Calculated properties

MgCu in R-3m, rhombohedral was studied in DFT (r2SCAN), where its states at the Fermi level per eV per atom of its element (Cu 3d) equals 0.095.
Y<sub>4</sub>IrZn<sub>3</sub> in P4/mmm, tetragonal was studied in DFT (r2SCAN), where its states at the Fermi level per eV per atom of its element (Y 4d) equals 0.88, its states at the Fermi level per eV per atom of its element (Ir 5d) equals 0.57 and its states at the Fermi level per eV per atom of its element (Zn 3d) equals 0.017.